DFT results

* Ti10Sn6B (P-31m): r²SCAN Fermi-level density of states g(EF) in the presence of SOC 0.73 per eV per atom
* monoclinic Ge1 La1 Pt2 Sb1 (No. 11): r²SCAN Fermi-level density of states g(EF) in the presence of SOC 0.38 per eV per atom
* Hf2TaVGe2 (Immm): r²SCAN Fermi-level density of states g(EF) in the presence of SOC 0.42 per eV per atom
* PaS3 (P21/m): r2SCAN+rVV10 Fermi-level density of states g(EF) in the presence of SOC 0.51 per eV per atom
* orthorhombic Au1 Ca1 Mg4 (No. 51): r²SCAN Fermi-level density of states g(EF) in the presence of SOC 0.40 per eV per atom
* rhombohedral Al8 Hf3 Sc1 (No. 160): r²SCAN Fermi-level density of states g(EF) in the presence of SOC 0.36 per eV per atom, E_coh with spin-orbit coupling 4.75 eV per atom
* orthorhombic Si1 Ta3 Te6 (No. 62): r2SCAN+rVV10 Fermi-level density of states g(EF) in the presence of SOC 0.37 per eV per atom
* orthorhombic Hf27 P16 (No. 71): r²SCAN Fermi-level density of states g(EF) in the presence of SOC 0.42 per eV per atom, E_coh with spin-orbit coupling 6.22 eV per atom
* orthorhombic Cu1 Ir2 Mg3 (No. 65): r²SCAN Fermi-level density of states g(EF) in the presence of SOC 0.24 per eV per atom, E_coh with spin-orbit coupling 3.90 eV per atom
* tetragonal Co1 Ir1 Ti2 (No. 123): r²SCAN Fermi-level density of states g(EF) in the presence of SOC 0.58 per eV per atom, E_coh with spin-orbit coupling 5.80 eV per atom
* orthorhombic Ga2 Ir1 La6 (No. 38): r²SCAN Fermi-level density of states g(EF) in the presence of SOC 0.76 per eV per atom
* monoclinic Al4 Ta11 (No. 10): r²SCAN Fermi-level density of states g(EF) in the presence of SOC 0.67 per eV per atom, E_coh with spin-orbit coupling 6.69 eV per atom
* monoclinic Ir1 La2 Si2 (No. 12): r²SCAN Fermi-level density of states g(EF) in the presence of SOC 0.73 per eV per atom, E_coh with spin-orbit coupling 5.61 eV per atom
* TaNiIr2 (P4/mmm): r²SCAN Fermi-level density of states g(EF) in the presence of SOC 0.36 per eV per atom, E_coh with spin-orbit coupling 6.80 eV per atom
* tetragonal Ga6 Sn1 Zn2 (No. 123): r²SCAN Fermi-level density of states g(EF) in the presence of SOC 0.32 per eV per atom
* orthorhombic Bi1 Hf1 Ni1 (No. 51): r2SCAN+rVV10 Fermi-level density of states g(EF) in the presence of SOC 0.48 per eV per atom
* tetragonal C5 Ru6 Th2 (No. 127): r²SCAN Fermi-level density of states g(EF) in the presence of SOC 0.51 per eV per atom
* Fe5Te4 (C2/m): r²SCAN Fermi-level density of states g(EF) in the presence of SOC 0.37 per eV per atom
* monoclinic Ag5 Pd6 Sn1 (No. 10): r²SCAN Fermi-level density of states g(EF) in the presence of SOC 0.22 per eV per atom
* monoclinic Al1 Pt2 Sr2 (No. 15): r²SCAN Fermi-level density of states g(EF) in the presence of SOC 0.22 per eV per atom
* La7Pt5In6Ge3 (P-6): r²SCAN Fermi-level density of states g(EF) in the presence of SOC 0.47 per eV per atom
* tetragonal Pd1 Pt6 Ta1 (No. 123): r²SCAN Fermi-level density of states g(EF) in the presence of SOC 0.93 per eV per atom
* orthorhombic B2 Gd1 Ir2 (No. 70): r²SCAN Fermi-level density of states g(EF) in the presence of SOC 0.45 per eV per atom
* tetragonal Nb1 Pt9 Zr2 (No. 123): r²SCAN Fermi-level density of states g(EF) in the presence of SOC 0.51 per eV per atom, E_coh with spin-orbit coupling 6.21 eV per atom
* orthorhombic Ba1 Ir1 Si2 (No. 20): r²SCAN Fermi-level density of states g(EF) in the presence of SOC 0.38 per eV per atom
* rhombohedral Au2 Ir1 Sc4 Zn1 (No. 166): r²SCAN Fermi-level density of states g(EF) in the presence of SOC 0.63 per eV per atom
* monoclinic Ac1 La1 Sb4 Th2 (No. 10): r2SCAN+rVV10 Fermi-level density of states g(EF) in the presence of SOC 0.47 per eV per atom
* monoclinic Cr1 In1 Te4 (No. 12): r2SCAN+rVV10 Fermi-level density of states g(EF) in the presence of SOC 0.53 per eV per atom
* tetragonal Au1 Gd1 Pd1 Si2 (No. 119): r²SCAN Fermi-level density of states g(EF) in the presence of SOC 0.30 per eV per atom
* trigonal Cr8 Hf1 Nb3 (No. 156): r²SCAN Fermi-level density of states g(EF) in the presence of SOC 0.59 per eV per atom, E_coh with spin-orbit coupling 4.27 eV per atom
* monoclinic Pd2 Te6 Ti1 (No. 12): r2SCAN+rVV10 Fermi-level density of states g(EF) in the presence of SOC 0.58 per eV per atom
* NaPb3 (Pm-3m): r²SCAN Fermi-level density of states g(EF) in the presence of SOC 0.71 per eV per atom